Simulation summary

HSE06 with spin–orbit coupling predicts that n-type conduction in β-mercury sulfide has a thermopower at 900 K for a doping level of 1e+18 cm⁻³ of -156 μV/K and a thermopower at 900 K for a doping level of 1e+19 cm⁻³ of -126 μV/K.
r2SCAN with spin–orbit coupling gives holes in SrSi2B2O8 (space group Pnma) (remark: The holes are so heavy that they may hop rather than move in bands, which the calculation assumes) a thermopower at 900 K for a doping level of 1e+18 cm⁻³ of 876 μV/K, a thermopower at 900 K for a doping level of 1e+19 cm⁻³ of 677 μV/K, a thermopower at 900 K for a doping level of 1e+20 cm⁻³ of 479 μV/K and a thermopower at 900 K for a doping level of 1e+21 cm⁻³ of 278 μV/K.
HSE06 with spin–orbit coupling gives holes in C6H4Ag2N4 (space group #14) a thermopower at 900 K for a doping level of 1e+18 cm⁻³ of 797 μV/K, a thermopower at 900 K for a doping level of 1e+19 cm⁻³ of 599 μV/K, a thermopower at 900 K for a doping level of 1e+20 cm⁻³ of 402 μV/K and a thermopower at 900 K for a doping level of 1e+21 cm⁻³ of 213 μV/K.
r2SCAN with spin–orbit coupling predicts that n-type conduction in BiTeI (bismuth telluroiodide) (space group #156) (remark: The undoped crystal's own electrons and holes change the coefficient by 10 μV/K or more up to 10¹⁸ per cm³ at 600 K and up to 10¹⁹ at 900 K, and the second set's often at heavier doping and lower temperature too. Those values hang on the gap, and on giving electrons and holes the same relaxation time. r2SCAN usually makes a gap too narrow. HSE06 gives these bands a gap of 0.44 eV) has a thermopower at 900 K for a doping level of 1e+18 cm⁻³ of -88 μV/K, a thermopower at 900 K for a doping level of 1e+19 cm⁻³ of -208 μV/K and a thermopower at 900 K for a doping level of 1e+20 cm⁻³ of -148 μV/K.
r2SCAN with spin–orbit coupling predicts that n-type conduction in Bi2GeS4 (space group #166) (remark: The undoped crystal's own electrons and holes change the coefficient by 10 μV/K or more up to 10¹⁸ per cm³ at 600 K and up to 10¹⁹ at 900 K, and the second set's often at heavier doping and lower temperature too. Those values hang on the gap, and on giving electrons and holes the same relaxation time. r2SCAN usually makes a gap too narrow. HSE06 gives these bands a gap of 0.73 eV) has a thermopower at 900 K for a doping level of 1e+19 cm⁻³ of -182 μV/K and a thermopower at 900 K for a doping level of 1e+20 cm⁻³ of -160 μV/K.
r2SCAN with spin–orbit coupling predicts that holes in petedunnite (CaO6Si2Zn) has a thermopower at 900 K for a doping level of 1e+18 cm⁻³ of 851 μV/K, a thermopower at 900 K for a doping level of 1e+19 cm⁻³ of 653 μV/K, a thermopower at 900 K for a doping level of 1e+20 cm⁻³ of 455 μV/K and a thermopower at 900 K for a doping level of 1e+21 cm⁻³ of 260 μV/K.
HSE06 with spin–orbit coupling gives n-type conduction in monoclinic O6SbScSr2 a thermopower at 900 K for a doping level of 1e+18 cm⁻³ of -674 μV/K, a thermopower at 900 K for a doping level of 1e+19 cm⁻³ of -477 μV/K, a thermopower at 900 K for a doping level of 1e+20 cm⁻³ of -284 μV/K and a thermopower at 900 K for a doping level of 1e+21 cm⁻³ of -120 μV/K.
r2SCAN with spin–orbit coupling gives n-type conduction in langasite-type CTGS a thermopower at 900 K for a doping level of 1e+18 cm⁻³ of -672 μV/K, a thermopower at 900 K for a doping level of 1e+19 cm⁻³ of -474 μV/K, a thermopower at 900 K for a doping level of 1e+20 cm⁻³ of -281 μV/K and a thermopower at 900 K for a doping level of 1e+21 cm⁻³ of -105 μV/K.